Crystal, Symmetry, Theory, Result
Cu2Ag2Ru3, I4mm, SevenNet-0 (machine-learned potential), shear modulus (Hill average) 28.69 GPa; Young's modulus (Hill average) 81.10 GPa; elastic constant C11 207.3 GPa; elastic constant C12 132.6 GPa; elastic constant C13 139.6 GPa; elastic constant C33 171.7 GPa
ZnIn4As4S, R3m, PET-OMat-S (machine-learned potential), shear modulus (Hill average) 24.98 GPa; Young's modulus (Hill average) 64.11 GPa; elastic constant C11 85.73 GPa; elastic constant C12 33.13 GPa; elastic constant C13 26.95 GPa; elastic constant C33 98.13 GPa
Al4Ni7Y, Pm, MACE-MPA-0 (machine-learned potential), shear modulus (Hill average) 42.24 GPa; Young's modulus (Hill average) 113.3 GPa; Poisson's ratio (Hill average) 0.342; longitudinal speed of sound in a polycrystal 5.274 km/s; transverse speed of sound in a polycrystal 2.587 km/s; elastic Debye temperature 364.9 K
CuAu-type GaCuS2, -, PET-OMAD-S+D3(BJ) (machine-learned potential), shear modulus (Hill average) 33.04 GPa; Young's modulus (Hill average) 88.48 GPa; elastic constant C11 145.6 GPa; elastic constant C12 50.20 GPa; elastic constant C13 78.26 GPa; elastic constant C33 119.5 GPa
Ag2SeI4, I4/m, GGA-PBEsol, shear modulus (Hill average) 7.72 GPa; Young's modulus (Hill average) 19.15 GPa; elastic constant C11 24.08 GPa; elastic constant C12 1.18 GPa; elastic constant C13 8.44 GPa
Hg4S2SeTe, I-42m, PET-MAD-S 1.6 (machine-learned potential), shear modulus (Hill average) 13.16 GPa; Young's modulus (Hill average) 36.19 GPa; elastic constant C11 57.57 GPa; elastic constant C12 43.70 GPa; elastic constant C13 43.49 GPa; elastic constant C33 56.85 GPa
Al2Ga4As5Sb, P3m1, PET-OMat-S (machine-learned potential), shear modulus (Hill average) 33.57 GPa; Young's modulus (Hill average) 84.11 GPa; elastic constant C11 103.5 GPa; elastic constant C12 37.72 GPa; elastic constant C13 25.94 GPa; elastic constant C33 125.0 GPa
Ga3Cd3As3SeS2, Cm, SevenNet-0 (machine-learned potential), shear modulus (Hill average) 16.77 GPa; Young's modulus (Hill average) 45.20 GPa; Poisson's ratio (Hill average) 0.347; longitudinal speed of sound in a polycrystal 3.797 km/s; transverse speed of sound in a polycrystal 1.835 km/s; elastic Debye temperature 208.9 K